First-principles data

crystal; symmetry; case; theory; remark; vacuum work function [eV]
half-Heusler YPdBi(100) surface; -; -; DFT-r2SCAN; -; 3.53
C15 LaPt2(110) surface; Fd-3m; -; DFT-PBE; -; 3.03
Ir2Si; Pnma; (011) surface; DFT-r2SCAN; -; 4.97
La2Tl; P63/mmc; (10-10) surface; DFT-PBE; -; 2.96
cubic HgPo(100) surface; Fm-3m; -; r²SCAN+rVV10; -; 4.79
rhombohedral AuAg(10-10) surface; R-3m; slab thickness = 5.1 Å; DFT-PBE; -; 4.73
Fe2AsCl; -; chlorine-site tellurium in a sheet, doped with 25% tellurium; DFT-PBEsol; doubtful; 5.07
tetragonal InGa4(100) surface; P4/nbm; slab thickness = 11.4 Å; DFT-PBEsol; -; 4.05